Computed values

GaFr3O3 in C2/m | DFT (r2SCAN) | electronic band gap at the r2SCAN level without SOC: 2.80 eV
PtRb2I2Cl4 in I4/mmm | DFT (r2SCAN) | electronic band gap at the r2SCAN level without SOC: 0.87 eV
CeAsO4Br in C2/m | DFT (r2SCAN) | electronic band gap at the r2SCAN level without SOC: 0.63 eV
Ga2CuSe3Cl in Cm | DFT (r2SCAN) | electronic band gap at the r2SCAN level without SOC: 0.93 eV